Simulation summary

vdW-DF-cx predicts that RuO2 (P42/mnm) has a conventional cell volume (Z = 2) of 62.22 Å³.

BLYP gives AlBN2 (P3m1) a conventional cell volume of 34.13 Å³, a number of atoms in the cell of 4 and a volume per atom of 8.534 Å³.

r2SCAN+rVV10 predicts that Mg3TeO6 (R-3) has a conventional cell volume (hexagonal axes, Z = 6) of 652.2 Å³ and a volume per atom of 10.87 Å³.

r²SCAN predicts that FeNiAs4 (P2/m) has a conventional cell volume of 94.38 Å³ and a number of formula units Z of 1.

PET-MAD-S 1.6 (machine-learned potential) gives wurtzite InP a conventional cell volume of 102.9 Å³, a number of formula units Z of 2 and a volume per atom of 25.72 Å³.

r²SCAN predicts that Ta3Nb5Pt2 (Amm2) has a conventional cell volume of 348.3 Å³ and a number of formula units Z of 2.

optB86b-vdW gives ordered Cd0.25Zn0.75S0.5Te0.5 (P3m1) a conventional cell volume of 204.0 Å³ and a number of atoms in the cell of 8.

MACE-MPA-0 (machine-learned potential) gives Hf2TiMoN4 (P2/m) a conventional cell volume (Z = 1) of 87.00 Å³.

PBE+U predicts that Ba5V3Cr2O15 (Cm) has a conventional cell volume (Z = 2) of 677.0 Å³.

DFT-LDA predicts that Mg3Cu3Sb4 (P-43m) has a conventional cell volume (10 atoms) of 236.4 Å³.

r²SCAN predicts that ordered Sn0.5Ge0.25Si0.25Te2 (Pmmm) has a conventional cell volume of 392.4 Å³ and a number of atoms in the cell of 12.

GGA-PBEsol predicts that MgHfO3 (R-3) has a conventional cell volume (hexagonal axes, Z = 6) of 342.9 Å³.